DFT results

crystal & space group & system & method & remark & result \\
\hline
Hf$_5$Y & #189 & - & r²SCAN & metallic, and in good metals electrons carry most of the heat & K/G 1.69; longitudinal sound velocity 3.80 km s⁻¹; transverse acoustic velocity 2.19 km s⁻¹; average speed of sound 2.43 km s⁻¹; Debye temperature θ$_D$ 252 K; minimum lattice thermal conductivity κ$_{min}$ 0.55 W/(m K) \\
Mg$_2$SrN$_2$ & #164 & - & GW (G₀W₀@r2SCAN) & - & computed min. direct gap 3.36 eV; renormalisation factor Z at the valence-band maximum 0.75; quasi-particle pole strength at the conduction band bottom 0.81; computed band gap in the presence of spin-orbit coupling 3.35 eV; computed spin-orbit-corrected direct band-gap energy 3.35 eV \\
InLa$_2$Sb & #63 & - & r2SCAN+rVV10 & - & average Bader charge of La 1.48 e; average Bader charge of In -1.28 e; average Bader charge of Sb -1.68 e \\
Rb2ReO2F4 & Cmc21 & - & r2SCAN shifted to the HSE06 gap & - & computed absorption edge offset above E$_g$ 0.00 eV; photon energy at which the direct absorption coefficient reaches 10 μm⁻¹ 6.02 eV; direct contribution to the absorption coefficient at 589 nm 0.00 per μm; theoretical maximum power conversion efficiency of a 0.5 μm thick solar cell from direct absorption 6.2 % \\
Pd(100)–single-layer SnS interface & - & - & r2SCAN+rVV10 & the sheet didn't stay whole & work of adhesion W$_{adh}$ for rigid separation 2.61 J m-2; interlayer spacing at the contact 2.00 Å; contact work function 5.17 eV; shift of the vacuum level caused by the 2D overlayer -1.14 eV \\
CsBF$_4$ & #62 & holes & r2SCAN+SOC & The holes are so heavy that they may hop rather than move in bands, which the calculation assumes & maximum PF/τ at 300 K 3.8 ×10¹⁰ W/(m K² s); maximum PF/τ at 600 K 3.2 ×10¹⁰ W/(m K² s); maximum PF/τ at 900 K 2.6 ×10¹⁰ W/(m K² s) \\
PtPdSi & #216 & - & LDA & - & heat of formation -0.72 eV atom⁻¹ \\
diamond-cubic Ge & Fd-3m & Sn on Ge's site next to interstitial O & HSE06 & shallow levels aren't counted & charge state stable across the entire band gap 0 e \\
MgSnAs$_2$O$_8$ & #12 & - & r²SCAN & - & mean Mg Bader volume 4.9 Å³; mean Sn Bader volume 9.8 Å³; mean As Bader volume 7.7 Å³; mean O Bader volume 14.6 Å³ \\
BaTeS$_2$ & #44 & - & r2SCAN and r2SCAN+rVV10 & signs depend on the cell's orientation & electronic contribution to the electro-optic coefficient r51 -0.41 pm/V; electronic contribution to the electro-optic coefficient r33 2.09 pm/V; electronic contribution to the electro-optic coefficient r42 0.11 pm/V; electronic contribution to the electro-optic coefficient r13 -0.43 pm/V; electronic contribution to the electro-optic coefficient r23 0.09 pm/V \\
GaCo$_2$Y$_2$ & #71 & - & r²SCAN & - & heat of formation -0.32 eV atom⁻¹ \\
Al$_7$Sc$_2$NaC$_7$ & #187 & - & r²SCAN & - & heat of formation -0.39 eV atom⁻¹ \\
Ag$_3$ZrSc$_4$ & #123 & - & r²SCAN & - & stiffness coefficient c$_{11}$ 104 GPa; stiffness coefficient c$_{12}$ 49.8 GPa; stiffness coefficient c$_{13}$ 73.0 GPa; stiffness coefficient c$_{33}$ 80.4 GPa; stiffness coefficient c$_{44}$ 47.5 GPa; stiffness coefficient c$_{66}$ 34.5 GPa \\
YMnTe3 & P21/m & at 300 K & r2SCAN+rVV10 & metallic, and in good metals electrons carry most of the heat; the lattice part leaves out scattering by electrons, so may be too high & lattice thermal conductivity κ$_L$ of an individual 100 nm crystallite along the a axis 0.70 W/(m K); b-axis lattice thermal conductivity of a single 100 nm grain 1.4 W/(m K); c-axis κ$_{ph}$ within one 100 nm crystallite 1.1 W/(m K) \\
Sn$_2$SrN$_2$ & #166 & - & r2SCAN+D3(BJ) & - & conduction-band effective mass 0.45 m0 \\
calcite-type CrBO$_3$ & - & at 300 K & r2SCAN+U & - & lattice thermal conductivity κ$_L$ of an individual 100 nm crystallite along the a axis 27 W/(m K); b-axis lattice thermal conductivity of a single 100 nm grain 27 W/(m K); c-axis κ$_{ph}$ within one 100 nm crystallite 26 W/(m K) \\
Ti2AlC MAX phase & P63/mmc & - & r2SCAN+DMFT at 600 K with a fixed double counting & - & proportion of states on the magnetic ions at the poorer edge of the DMFT band gap, defined as 0 if the gap is absent or set by a broad band 0.00 % \\
Sn2S3Se & Pm & - & TM & - & computed energy band gap 1.01 eV \\
SnFeLi$_2$O$_4$ & #15 & - & r2SCAN+U & - & mean Li Bader volume 3.2 Å³; mean Fe Bader volume 9.4 Å³; mean Sn Bader volume 9.7 Å³; mean O Bader volume 14.0 Å³ \\
LaSeO$_3$F & #11 & - & r2SCAN+D4 & - & average volume per atom 19.1 Å3/atom \\
AgIn(SeO4)2 & C2/m & - & r²SCAN & - & magnetic moment per atom 0.00 μ_B/atom \\
Ac$_5$SrSe$_8$ & #82 & - & r2SCAN+rVV10 & - & bulk modulus K 63 GPa \\
Np$_3$Fr$_4$Si$_4$O$_{17}$ & #12 & - & r2SCAN+U & - & average volume per atom 18.0 Å3/atom \\
Cu$_2$Ag$_2$O$_3$ & #141 & at 300 K & r²SCAN & - & phonon frequency at which cumulative κ$_{lat}$ reaches 50% of the total 80 cm⁻¹; phonon frequency at which cumulative κ$_{lat}$ reaches 90% of the total 271 cm⁻¹ \\
Sc2Rh5AlB2 & P4/mbm & - & r²SCAN & - & nearest-neighbour bond length d(Rh–B) 2.18 Å; nearest-neighbour bond length d(Rh–Al) 2.60 Å; nearest-neighbour bond length d(Sc–B) 2.63 Å \\
BaZrO$_3$(100) (Pm$\bar{3}$m)/CdSnAs$_2$(100) (I$\bar{4}$2d) interface, lattice match 2 & - & - & r2SCAN+rVV10 with HSE06 band edges & - & valence band lineup (BaZrO$_3$ measured from CdSnAs$_2$) -2.47 eV; conduction band lineup (BaZrO$_3$ measured from CdSnAs$_2$) 2.02 eV \\
Heusler AlCo$_2$Ta & - & -2.25% biaxial strain in the (001) plane & PBEsol+DMFT & - & long-time d-shell moment in the paramagnet (maximum over sites) 0.458 Bohr magnetons; max. instantaneous d moment 1.446 Bohr magnetons; quasiparticle mass enhancement 1.822 \\
C$_8$H$_{15}$NO$_2$ & #2 & - & r2SCAN+rVV10 & - & conduction-band effective mass 5.20 m0 \\
Ba$_2$LiNaCl$_6$ & #14 & - & r2SCAN+rVV10 & - & energy above hull (E$_{hull}$) 20 meV atom⁻¹; E$_{coh}$ 4.16 eV atom⁻¹; crystal density 3.37 g cm⁻³ \\
FeRh(110) (Pm$\bar{3}$m)/WC(10$\bar{1}$0) (P$\bar{6}$m2) interface & - & - & r2SCAN+rVV10 & - & ideal work of separation 4.45 J m-2; shortest interatomic distance across the interface 1.88 Å; ΔΦ (FeRh relative to WC) -0.578 eV \\
amorphous In79W13Si8 oxide & - & - & r2SCAN+rVV10 & a learned potential made the glass & site-averaged In Born charge 3.33 e; site-averaged O Born charge -2.08 e; site-averaged Si Born charge 3.26 e; site-averaged W Born charge 5.48 e \\
Ag$_2$EuCsTe$_4$ & #99 & - & r2SCAN+rVV10 & - & size of the spin moment per europium atom with spin-orbit interaction included 6.76 Bohr magnetons; total spin magnetization with SOC 6.67 μB per formula unit \\